Calculated properties

Ca5N6Si2 in No. 12 | r²SCAN | electronic permittivity 4.73 | ionic permittivity 18.1 | refractive index 2.18 | birefringence 0.074 | reflectance below the gap 0.137 | electronic polarisability 24.3 Å³ per formula unit
LaPd2F8 in C2/m | r2SCAN and HSE06 (remark: has imaginary modes) | electronic permittivity 3.11 | refractive index 1.76 | birefringence 0.220 | reflectance below the gap 0.076 | electronic polarisability 16.1 Å³ per formula unit | highest polar longitudinal frequency 654 cm-1